Simulation summary

crystal  symmetry  functional  remark  result
tetragonal Ru$_{2}$Sc$_{3}$Si  P4/mmm, tetragonal  HSE06  without LO-TO splitting  highest optical phonon frequency at Γ 345 cm⁻¹
orthorhombic Al$_{2}$PdTi$_{3}$  Cmmm, orthorhombic  PBEsol  -  density of electronic states g(E) within roughly 0.2 eV on either side of the Fermi level 0.885 states/eV per atom; polycrystalline shear modulus in the Voigt-Reuss-Hill approximation 54.33 GPa; Hill-averaged Young's modulus 143.8 GPa; Poisson's ratio (Hill) 0.323; polycrystalline longitudinal elastic wave velocity v$_{l}$ 6.174 km s⁻¹; polycrystalline shear wave velocity 3.154 km s⁻¹
3C-SiC(110)/OsB$_{2}$ interface  -  r²SCAN with HSE06 band edges  this method failed its lab check  Schottky barrier height for electrons 0.81 eV; Schottky barrier height for holes 1.41 eV
Sn(110)/Zr$_{2}$Ni(101) stack  -  r²SCAN+rVV10  -  work of separation 3.10 J/m2; shortest distance across the interface 2.55 angstrom; contact potential difference Φ(Sn) − Φ(Zr$_{2}$Ni) 0.962 eV